DFT results

According to r²SCAN+rVV10, La6CrGe2Se14 in P1 has a me* (19° from [110]) of 1.7 m0, an electron mass 27° off the a-axis of 2.1 m0 and an electron effective mass at 10° from the c axis of 3.9 m0.